[r2SCAN] Y8Si3PS4 (R-3m): imaginary part of the interband dielectric function at 0.5 eV = 5.3, imaginary part of the interband dielectric function at 0.75 eV = 6.9, imaginary part of the interband dielectric function at 1 eV = 7.8, imaginary part of the interband dielectric function at 1.25 eV = 11, imaginary part of the interband dielectric function at 1.5 eV = 11, imaginary part of the interband dielectric function at 2 eV = 9.8